Computed values

[r2SCAN meta-GGA] Co13 La6 Sb1 (space group I4/mcm): total DOS at the Fermi energy calculated with SOC = 0.72 per eV per atom
[r2SCAN meta-GGA] Cu14 Mn1 Rh1 (space group Amm2): partial DOS of Mn 3d states at EF per eV and Mn atom = 0.28, partial DOS of Rh 4d states at EF per eV and Rh atom = 0.57, partial DOS of Cu 3d states at EF per eV and Cu atom = 0.11
[HSE06 hybrid DFT] N4 Pa3 Se1 (space group P4/mmm): calculated energy gap for one spin direction = 2.47 eV
[r2SCAN meta-GGA] PtAgAu2 (space group P4/mmm): L* value = 82, a* coordinate in CIELAB color space = 0.00, CIELAB b* (+ yellow, − blue) = 5, C* = 5
[PBEsol+DMFT] 1T-VS2 (space group P-3m1), -1.2% axial strain in the [11-20] direction: max. long-lived d moment (PM state) = 0.421 μ_B, max. d-shell μ_inst = 1.831 μ_B, quasi-particle mass in units of the bare band mass = 1.413
[HSE06 hybrid DFT] Ca1 Mn4 O8 (space group P-1): calculated Eg = 2.28 eV
[r2SCAN meta-GGA] F7 Sr2 Y1 (space group R-3): atomic volume = 14.9 Å³/atom
[HSEsol] PbMg7Cd8Te8Se8 (space group P1): heat of formation = -0.86 eV/atom
[r2SCAN meta-GGA] Al1 Mn1 P1 (space group Pnma) (remark: With all its spins parallel, the crystal lies 95 meV per spin above this order in r2SCAN, which is far less than in the model. So its spins don't follow the model, and none of these values can be relied on): Weiss temperature = -637 K
[r2SCAN meta-GGA] Au1 Co1 La2 (space group Amm2): magnetic moment = 0.00 μ_B/atom
[r2SCAN meta-GGA] BaCoIrP2 (space group I-4m2), 193Ir Mössbauer spectrum: Ir Mössbauer isomer shift with respect to iridium metal = 0.24 mm/s
[r2SCAN meta-GGA] ordered Zr0.5Ti1.5Co (space group Cmcm): average Zr Bader charge = 1.02 e, average Ti Bader charge = 0.90 e, average Co Bader charge = -1.87 e
[HSE06 hybrid DFT] Cs2 F6 Fe1 Rb1 (space group Fm-3m), Co_Fe center, 1 of 4 replaced: maximum local spin moment = 4.351 μ_B
[r²SCAN+rVV10] ZnSO4·4H2O (space group P21/c): heat of formation = -1.27 eV/atom
[r2SCAN meta-GGA] Ti3NbN (space group C2/m): real part of the relative permittivity at 633 nm = -1.9, dielectric loss factor ε″ at 633 nm wavelength = 23
[DFT (PBEsol)] FeIr3 (space group Pm-3m): electron-phonon resistivity at 300 K = 20.0 μΩ-cm
[DFT (PBEsol)] ordered InP0.25As0.5Sb0.25 (space group I-4): heat of formation = -0.15 eV/atom
[r²SCAN + SOC] YPt2B (space group P6222), holes (remark: The undoped crystal's own electrons and holes change the coefficient by 10 μV/K or more up to 10²¹ per cm³ at 300 K, up to 10²¹ at 600 K and up to 10²¹ at 900 K, and the second set's often at heavier doping and lower temperature too. Those values, of which some even have their sign reversed, hang on the overlap, and on giving electrons and holes the same relaxation time. r2SCAN can close a real gap. HSE06 gives these bands no gap): thermopower S with 1e+18 carriers/cm³ at 300 K = -9 μV/K, thermopower S with 1e+19 carriers/cm³ at 300 K = -8 μV/K, thermopower S with 1e+20 carriers/cm³ at 300 K = -6 μV/K, thermopower S with 1e+21 carriers/cm³ at 300 K = 13 μV/K
[r²SCAN+rVV10 with HSE06 band edges] Pt3Sn(111) coating on Si2N2O(010): n-type barrier height = 4.74 eV
[BLYP] H1 K1 Sn1 (space group Ama2): calculated Eg = 0.46 eV
[r2SCAN meta-GGA] Ag1 Au3 In3 Pd2 (space group P-62m): Im ε_inter at ħω = 0.5 eV = 97, Im ε_inter at ħω = 0.75 eV = 77, Im ε_inter at ħω = 1 eV = 44, Im ε_inter at ħω = 1.25 eV = 20, Im ε_inter at ħω = 1.5 eV = 13, Im ε_inter at ħω = 2 eV = 7.8
[r2SCAN meta-GGA] Pd1 Sn1 Sr1 (space group Pnma): partial DOS of Sr 4d states at EF per eV and Sr atom = 0.29, partial DOS of Pd 4d states at EF per eV and Pd atom = 0.17, partial DOS of Sn 5s states at EF per eV and Sn atom = 0.034, partial DOS of Sn 5p states at EF per eV and Sn atom = 0.54
[r²SCAN+rVV10 shifted to the HSE06 gap] Br6 Na2 Nb1 (space group R-3): calculated offset of the absorption onset above the band gap = 0.13 eV, photon energy hν at the 10 per micron onset of direct absorption = 1.55 eV, α_dir(589 nm) = 0.00 per μm, ideal solar cell efficiency η (thickness L = 0.5 μm, direct absorption) = 11.2 %
[r²SCAN+U+rVV10] Br6 K1 Mn1 V1 (space group C2/c): CBM effective mass = 7.80 m0